DFT results

SrAg5In2 in Immm was studied in DFT-r2SCAN, where its volume of the conventional unit cell equals 365.8 Å³ and its number of atoms in the cell equals 16.

Zr2HfSe6 in P-3m1 was studied in DFT-PBE, where its volume of the conventional unit cell (Z = 1) equals 214.1 Å³.

Within DFT-PBE, CrBaSb2 in I4/mmm is found to have a volume of the conventional unit cell of 487.2 Å³ and a number of atoms in the cell of 16.

Within SevenNet-l3i5 (machine-learned potential), Cd5Mg in P-62m is found to have a volume of the conventional unit cell of 134.7 Å³ and a number of atoms in the cell of 6.

Within r²SCAN+SOC, Tl3Zn3Ag2 in R32 is found to have a volume of the conventional unit cell (hexagonal axes) of 493.6 Å³, a number of formula units Z of 3 and a volume per atom of 20.56 Å³.

Within DFT-r2SCAN, Al5Mn in P-62m is found to have a volume of the conventional unit cell (Z = 1) of 84.02 Å³.

Within SevenNet-0 (machine-learned potential), CoFeB2 in Pmc2_1 is found to have a volume of the conventional unit cell (8 atoms) of 62.55 Å³ and a volume per atom of 7.819 Å³.

TiNb2ZrSi4 in Pmm2 was studied in DFT-PBE, where its volume of the conventional unit cell equals 129.4 Å³, its number of formula units Z equals 1 and its volume per atom equals 16.17 Å³.

Within PET-OMat-S (machine-learned potential), Ni16AuPd3V4 in P-43m is found to have a volume of the conventional unit cell (Z = 1) of 288.0 Å³.

Within DFT-HSE06, AuAg2TlS2 in P-31m is found to have a volume of the conventional unit cell of 527.0 Å³ and a number of formula units Z of 3.

MgBaO2 in P4/mmm was studied in DFT (LDA), where its volume of the conventional unit cell equals 64.78 Å³ and its number of formula units Z equals 1.

Ti2ZrHfO8 in Pm was studied in DFT-PBEsol, where its volume of the conventional unit cell equals 220.2 Å³, its number of formula units Z equals 1 and its volume per atom equals 18.35 Å³.